Calculations on the interface of InGaAs (In content 62.5%) with AlSb grown on GaSb(110) with HSE06 + SOC yield a conduction band offset (AlSb relative to In0.625Ga0.375As) of 1.50 eV, a valence band offset (In0.625Ga0.375As relative to AlSb) of -0.122 eV, a calculated energy gap of In0.625Ga0.375As of 0.0549 eV and a calculated energy gap of AlSb of 1.43 eV.